Simulation summary

Task: estimate the r²SCAN result for NaNbO$_3$ (P2/c, no. 13).
Answer: unit-cell volume (Z = 8) 545.6 Å³

Task: estimate the PET-MAD-S 1.6 (machine-learned potential) result for CdHgSe$_2$ (R3m, no. 160).
Answer: unit-cell volume (hexagonal axes) 704.0 Å³, number of atoms in the cell 24 and volume per atom 29.33 Å³

Q: What does r²SCAN+U give for Ni$_2$MoO$_6$ (C222, no. 21)?
A: The unit-cell volume is 505.4 Å³ and the number of atoms in the cell is 36.

Task: estimate the MACE-MPA-0 (machine-learned potential) result for BaSrGa$_4$O$_8$ (P$\bar{3}$1m, no. 162).
Answer: unit-cell volume (14 atoms) 212.4 Å³

Task: estimate the MACE-MPA-0 (machine-learned potential) result for LaFeO3 (P4/mbm).
Answer: unit-cell volume (10 atoms) 124.9 Å³ and volume per atom 12.49 Å³

Task: estimate the GGA-PBEsol result for Cd$_3$MgCu$_2$O$_6$ (P31m, no. 157).
Answer: unit-cell volume 164.0 Å³ and number of formula units Z 1

Task: estimate the r²SCAN+rVV10 result for BaCaBi$_3$ (Pnna, no. 52).
Answer: unit-cell volume (Z = 4) 697.4 Å³ and volume per atom 34.87 Å³

Task: estimate the r²SCAN+rVV10 result for LiGaGe-type LiZnSb.
Answer: unit-cell volume 119.7 Å³ and number of atoms in the cell 6

Q: What does r²SCAN give for FeCo$_2$Zn (Fm$\bar{3}$m, no. 225)?
A: The unit-cell volume is 182.2 Å³ and the number of formula units Z is 4.

Task: estimate the GGA-PBEsol result for AuAg4CuSn4 (Pm).
Answer: unit-cell volume (10 atoms) 206.7 Å³

Q: What does LAK give for PbSb2O6 (P-31m)?
A: The unit-cell volume (Z = 1) is 134.8 Å³ and the volume per atom is 14.97 Å³.

Q: What does r²SCANh give for ZnTiMoO6 (R3)?
A: The unit-cell volume (hexagonal axes) is 321.3 Å³ and the number of atoms in the cell is 27.

Q: What does r²SCAN give for Ti3TaAl2C2 (P3m1)?
A: The unit-cell volume (8 atoms) is 111.4 Å³ and the volume per atom is 13.92 Å³.

Task: estimate the SevenNet-0+D3(BJ) (machine-learned potential) result for Ba$_2$ZrTiO$_6$ (Fm$\bar{3}$m, no. 225).
Answer: unit-cell volume 557.4 Å³ and number of formula units Z 4

Task: estimate the OFR2 result for Sc$_3$In$_2$GaN$_6$ (P3m1, no. 156).
Answer: unit-cell volume 170.4 Å³ and number of formula units Z 1

Q: What does r²SCAN give for KPt$_4$Si$_4$ (I4/m, no. 87)?
A: The unit-cell volume is 325.6 Å³ and the number of formula units Z is 2.

Task: estimate the r²SCAN result for Ga$_5$PAs$_2$Sb$_2$ (I$\bar{4}$m2, no. 119).
Answer: unit-cell volume 491.5 Å³, number of formula units Z 2 and volume per atom 24.57 Å³

Task: estimate the GGA-PBE result for LiAlO2 (P41212).
Answer: unit-cell volume (16 atoms) 171.8 Å³

Task: estimate the optB86b-vdW result for TiMo$_3$B$_4$ (Pmm2, no. 25).
Answer: unit-cell volume 82.20 Å³ and number of formula units Z 1

Task: estimate the HSEsol result for kesterite Cu2ZnGeS4.
Answer: unit-cell volume (16 atoms) 291.8 Å³ and volume per atom 18.24 Å³

Task: estimate the r²SCAN result for Ba4AlNbO8 (Cmmm).
Answer: unit-cell volume 428.1 Å³ and number of formula units Z 2

Task: estimate the PET-OMat-S (machine-learned potential) result for In2GaSb3 (I-4m2).
Answer: unit-cell volume 411.8 Å³ and number of formula units Z 2

Task: estimate the r²SCAN result for VRh$_3$Ge$_4$ (Pm, no. 6).
Answer: unit-cell volume 122.0 Å³ and number of formula units Z 1

Q: What does r²SCAN+U give for FeVO$_4$-I?
A: The unit-cell volume (36 atoms) is 468.0 Å³.